Calculated properties

Within HSE06 + spin-orbit coupling, n-type carriers in rocksalt FRb is found to have a thermoelectric power (TEP) at 600 K with doping of 1e+18 per cubic centimetre of -488 μV K⁻¹, a thermoelectric power (TEP) at 600 K with doping of 1e+19 per cubic centimetre of -292 μV K⁻¹ and a thermoelectric power (TEP) at 600 K with doping of 1e+20 per cubic centimetre of -120 μV K⁻¹.
N-type carriers in La2O6PdZn in P21/c, No. 14 was studied in HSE06 + spin-orbit coupling, where its thermoelectric power (TEP) at 600 K with doping of 1e+18 per cubic centimetre equals -692 μV K⁻¹, its thermoelectric power (TEP) at 600 K with doping of 1e+19 per cubic centimetre equals -494 μV K⁻¹, its thermoelectric power (TEP) at 600 K with doping of 1e+20 per cubic centimetre equals -298 μV K⁻¹ and its thermoelectric power (TEP) at 600 K with doping of 1e+21 per cubic centimetre equals -122 μV K⁻¹.
N-type carriers in Ba3F2In2O5 in I4/mmm, No. 139 was studied in HSE06 + spin-orbit coupling, where its thermoelectric power (TEP) at 600 K with doping of 1e+18 per cubic centimetre equals -471 μV K⁻¹, its thermoelectric power (TEP) at 600 K with doping of 1e+19 per cubic centimetre equals -277 μV K⁻¹ and its thermoelectric power (TEP) at 600 K with doping of 1e+20 per cubic centimetre equals -108 μV K⁻¹.
Electrons in Al2SbAs in P-4m2 was studied in HSE06 + spin-orbit coupling, where its thermoelectric power (TEP) at 600 K with doping of 1e+18 per cubic centimetre equals -396 μV K⁻¹, its thermoelectric power (TEP) at 600 K with doping of 1e+19 per cubic centimetre equals -214 μV K⁻¹ and its thermoelectric power (TEP) at 600 K with doping of 1e+20 per cubic centimetre equals -105 μV K⁻¹.
Within HSE06 + spin-orbit coupling, holes in nitratine (NaNO3) in R-3c (remark: The holes are so heavy that they may hop rather than move in bands, which the calculation assumes) is found to have a thermoelectric power (TEP) at 600 K with doping of 1e+18 per cubic centimetre of 912 μV K⁻¹, a thermoelectric power (TEP) at 600 K with doping of 1e+19 per cubic centimetre of 713 μV K⁻¹, a thermoelectric power (TEP) at 600 K with doping of 1e+20 per cubic centimetre of 515 μV K⁻¹ and a thermoelectric power (TEP) at 600 K with doping of 1e+21 per cubic centimetre of 315 μV K⁻¹.
Hole-type charge carriers in Cl2FTb in C2/c, No. 15 was studied in HSE06, where its thermoelectric power (TEP) at 600 K with doping of 1e+18 per cubic centimetre equals 768 μV K⁻¹, its thermoelectric power (TEP) at 600 K with doping of 1e+19 per cubic centimetre equals 569 μV K⁻¹, its thermoelectric power (TEP) at 600 K with doping of 1e+20 per cubic centimetre equals 372 μV K⁻¹ and its thermoelectric power (TEP) at 600 K with doping of 1e+21 per cubic centimetre equals 182 μV K⁻¹.
Within r²SCAN + spin-orbit coupling, n-type carriers in InSSe in P21/c, No. 14 is found to have a thermoelectric power (TEP) at 600 K with doping of 1e+18 per cubic centimetre of -588 μV K⁻¹, a thermoelectric power (TEP) at 600 K with doping of 1e+19 per cubic centimetre of -391 μV K⁻¹, a thermoelectric power (TEP) at 600 K with doping of 1e+20 per cubic centimetre of -202 μV K⁻¹ and a thermoelectric power (TEP) at 600 K with doping of 1e+21 per cubic centimetre of -53 μV K⁻¹.
Hole-type charge carriers in AgCuGeTe4Zn in I-4, No. 82 was studied in r²SCAN + spin-orbit coupling (remark: The undoped crystal's own electrons and holes change the coefficient by 10 μV/K or more up to 10²⁰ per cm³ at 300 K, up to 10²⁰ at 600 K and up to 10²⁰ at 900 K, and the second set's often at heavier doping and lower temperature too. Those values, of which some even have their sign reversed, hang on the overlap, and on giving electrons and holes the same relaxation time. r2SCAN can close a real gap. HSE06 gives these bands a gap of 0.19 eV), where its thermoelectric power (TEP) at 600 K with doping of 1e+18 per cubic centimetre equals -11 μV K⁻¹, its thermoelectric power (TEP) at 600 K with doping of 1e+19 per cubic centimetre equals -8 μV K⁻¹, its thermoelectric power (TEP) at 600 K with doping of 1e+20 per cubic centimetre equals 27 μV K⁻¹ and its thermoelectric power (TEP) at 600 K with doping of 1e+21 per cubic centimetre equals 69 μV K⁻¹.
Electrons in Sr3CaSn4O12 in Pm was studied in HSE06 + spin-orbit coupling, where its thermoelectric power (TEP) at 600 K with doping of 1e+18 per cubic centimetre equals -450 μV K⁻¹, its thermoelectric power (TEP) at 600 K with doping of 1e+19 per cubic centimetre equals -256 μV K⁻¹ and its thermoelectric power (TEP) at 600 K with doping of 1e+20 per cubic centimetre equals -95 μV K⁻¹.
N-type carriers in O3PbZr in Pnma, No. 62 was studied in r²SCAN + spin-orbit coupling, where its thermoelectric power (TEP) at 600 K with doping of 1e+18 per cubic centimetre equals -506 μV K⁻¹, its thermoelectric power (TEP) at 600 K with doping of 1e+19 per cubic centimetre equals -312 μV K⁻¹, its thermoelectric power (TEP) at 600 K with doping of 1e+20 per cubic centimetre equals -156 μV K⁻¹ and its thermoelectric power (TEP) at 600 K with doping of 1e+21 per cubic centimetre equals -77 μV K⁻¹.
Within r²SCAN + spin-orbit coupling, n-type carriers in Bi4Se3Te3 in Cm, No. 8 (remark: The undoped crystal's own electrons and holes change the coefficient by 10 μV/K or more up to 10¹⁸ per cm³ at 300 K, up to 10¹⁹ at 600 K and up to 10²⁰ at 900 K, and the second set's often at heavier doping and lower temperature too. Those values hang on the gap, and on giving electrons and holes the same relaxation time. r2SCAN usually makes a gap too narrow. HSE06 gives these bands a gap of 0.21 eV) is found to have a thermoelectric power (TEP) at 600 K with doping of 1e+18 per cubic centimetre of -33 μV K⁻¹, a thermoelectric power (TEP) at 600 K with doping of 1e+19 per cubic centimetre of -151 μV K⁻¹ and a thermoelectric power (TEP) at 600 K with doping of 1e+20 per cubic centimetre of -101 μV K⁻¹.
Within HSE06 + spin-orbit coupling, hole-type charge carriers in BaS3Sr2 in P-3m1, No. 164 is found to have a thermoelectric power (TEP) at 600 K with doping of 1e+18 per cubic centimetre of 663 μV K⁻¹, a thermoelectric power (TEP) at 600 K with doping of 1e+19 per cubic centimetre of 465 μV K⁻¹, a thermoelectric power (TEP) at 600 K with doping of 1e+20 per cubic centimetre of 275 μV K⁻¹ and a thermoelectric power (TEP) at 600 K with doping of 1e+21 per cubic centimetre of 123 μV K⁻¹.